Within r2SCAN+rVV10, Au(111) on LaAlO3(11−20) (rhombohedral perovskite structure) (remark: this method failed a lab check: a work of adhesion's change between two substrates) is found to have an interfacial work of separation of 0.790 J m⁻², a work of adhesion W$_{ad}$ (at most 2γ_metal) of 0.792 J m⁻² and an equilibrium wetting angle θ$_{eq}$ of 111 degrees.